{"formula": "rhombohedral Ca2Co7", "sg": "R-3m", "xc": "r²SCAN", "N_3d(E_F) of Ca in states/(eV·Ca atom)": 0.18, "N_3d(E_F) of Co in states/(eV·Co atom)": 0.47}
{"formula": "cubic NaBa4Sb3O12", "sg": "Im-3m", "case": "Na-on-Ba antisite defect (Na_Ba)", "xc": "DD-RSH-CAM", "remark": "further charges may be stable", "trap level E_t − E_v (0/-) [eV]": 1.75, "trap depth E_c − E_t (0/-) [eV]": 3.31}
{"formula": "CsMg3ZnBiAs2", "sg": "Pmm2", "xc": "HSE", "V/N [Å^3/atom]": 28.5}
{"formula": "hexagonal RbSc2InS4", "sg": "P-6m2", "xc": "r²SCAN", "electron effective mass for density of states calculations [m_e]": 2.2, "conduction band effective density of states N_c at 300 K [cm⁻³]": 8.4e+19, "energy difference between the first and second conduction bands [eV]": 0.06, "m_h* [m_e]": 0.83, "density-of-states mass m_d* for holes [m_e]": 1.4, "effective density of states in the valence band at 300 K [cm⁻³]": 4.2e+19}
{"formula": "trigonal Mg2Al2Te2Se3", "sg": "P-3m1", "xc": "r2SCAN+rVV10", "electron band mass [m_e]": 0.36}
{"formula": "monoclinic Mg2B2O5", "sg": "P21/c", "xc": "r²SCAN", "energy above the convex hull [meV per atom]": 0.0, "E_coh [eV atom⁻¹]": 6.18, "calculated density [g/cm³]": 2.91, "lab value": "density 2.91 g/cm³ (suanite, measured specific gravity)"}
{"formula": "monoclinic La8Ag2Al", "sg": "C2/m", "xc": "r²SCAN", "N_5d(E_F) of La in states/(eV·La atom)": 0.99, "N_4f(E_F) of La in states/(eV·La atom)": 0.11, "N_4d(E_F) of Ag in states/(eV·Ag atom)": 0.065, "N_3p(E_F) of Al in states/(eV·Al atom)": 0.47}
{"formula": "monoclinic Cs2Rb3UO6", "sg": "C2/m", "xc": "r²SCAN", "E_form [eV atom⁻¹]": -2.14}
{"formula": "orthorhombic CsCd2InCl6", "sg": "Cmcm", "xc": "r2SCAN+rVV10", "d_NN(Cd–Cl) [Å]": 2.43, "d_NN(In–Cl) [Å]": 3.14, "d_NN(Cs–Cl) [Å]": 3.37}
{"formula": "monoclinic Sc3Zr2Co2", "sg": "C2/m", "xc": "r²SCAN", "G [GPa]": 38.4, "Young's modulus (Y) [GPa]": 99.6, "transverse contraction ratio": 0.30, "calculated density [g/cm³]": 5.27, "B [GPa]": 81.1, "universal elastic anisotropy index": 0.14}
{"formula": "tetragonal CaZnGa3", "sg": "I4mm", "xc": "r²SCAN", "density of electronic states at ε_F [per eV per atom]": 0.18}
{"formula": "Fr2AgBiCl6", "sg": "Fm-3m", "case": "Mg substituting for Bi, 1 in 4", "xc": "r2SCAN+SOC", "calculated widest band gap in the vicinity of the Fermi level [eV]": 1.764, "calculated energy gap between occupied and unoccupied states [eV]": 0.000}
{"formula": "monoclinic BiTaO4", "sg": "C2/c", "xc": "r²SCAN", "energy separation between the two highest valence bands [eV]": 0.46}
{"formula": "ZnTa2O6", "sg": "P42/mnm", "case": "electrons", "xc": "r2SCAN + SOC", "(PF/τ)_max (300 K) [×10¹⁰ W/(m K² s)]": 20, "(PF/τ)_max (600 K) [×10¹⁰ W/(m K² s)]": 40, "(PF/τ)_max (900 K) [×10¹⁰ W/(m K² s)]": 50}
{"formula": "orthorhombic Rh2Sb", "sg": "Pnma", "case": "(100) facet, t_film = 8.5 Å", "xc": "r²SCAN", "mean nearest-neighbour distance [Å]": 2.595, "film thickness (nucleus to nucleus) [Å]": 7.593, "minimum nearest-neighbour distance [Å]": 2.561}
{"formula": "tetragonal LaY3Ag2", "sg": "P4/mmm", "case": "+2.4% [110] uniaxial strain", "xc": "r²SCAN", "average strain perpendicular to the loading direction [%]": -0.742}
{"formula": "TaNbC2", "sg": "P63/mmc", "xc": "Eliashberg theory (on r2SCAN's linear response, with PBEsol's spin-orbit correction)", "linear specific heat coefficient γ_el (r2SCAN, incl. any SOC correction) [mJ/(mol K²)]": 2.11, "r2SCAN superconducting critical temperature from the anisotropic Eliashberg equations with any spin–orbit coupling (SOC) correction applied [K]": 0.0, "electron-phonon coupling constant": 0.30, "isotropic Eliashberg T_c (r2SCAN, SOC-corrected where applicable) [K]": 0.0, "λ_ep⟨(ħω)²⟩ in r²SCAN, including any correction for spin–orbit coupling [meV²]": 633, "logarithmic average phonon frequency ω_log in r2SCAN, including any spin-orbit correction [meV]": 30.2}
{"formula": "monoclinic C20H8Cl2N4O4", "sg": "P21/c", "xc": "r2SCAN + SOC", "spin-splitting energy ΔE (VB) [meV]": 0.00, "valence-band spin-splitting constant [eV Å]": 0.00, "conduction-electron spin splitting [meV]": 0.00, "coefficient α of the linear-in-k spin splitting in the conduction band [eV Å]": 0.00}
{"formula": "Yb2WO6", "sg": "P2/c", "xc": "r²SCAN", "Yb 5d orbital occupancy per atom": 1.1, "centre of gravity of the occupied Yb 5d states with respect to the top of the valence band [eV]": -3.59, "Yb 4f orbital occupancy per atom": 13, "centre of gravity of the occupied Yb 4f states with respect to the top of the valence band [eV]": -1.44, "W 5d orbital occupancy per atom": 3.0, "centre of gravity of the occupied W 5d states with respect to the top of the valence band [eV]": -4.91}
{"formula": "cubic WNi3", "sg": "Pm-3m", "xc": "OFR2", "net spin moment [μB/atom]": 0.45}
{"formula": "Ti2NiAl3", "sg": "P63/mmc", "xc": "PBEsol+DMFT", "calculated band-gap energy [eV]": 0.00}
{"formula": "cubic Be4Ge5Sb6Te", "sg": "F-43m", "xc": "HSEsol", "net spin moment [μB/atom]": 0.00}
{"formula": "orthorhombic Ni5Rh6Ir", "sg": "Cmmm", "xc": "r²SCAN", "worst-axis ρ_0λ [×10⁻¹⁶ Ω m²]": 8.07, "transport spin polarisation [%]": -14}
{"formula": "orthorhombic PdPt5Zn2", "sg": "Pbam", "xc": "r²SCAN", "principal EFG component V_zz at the Pd site [×10²¹ V/m²]": -2.71, "electric field gradient asymmetry η at the palladium nucleus": 0.29, "magnitude of e²qQ/h at the Pd site [MHz]": 43.2, "highest Pd NQR frequency [MHz]": 12.7, "principal EFG component V_zz at the Zn site [×10²¹ V/m²]": 0.33, "electric field gradient asymmetry η at the zinc nucleus": 0.48}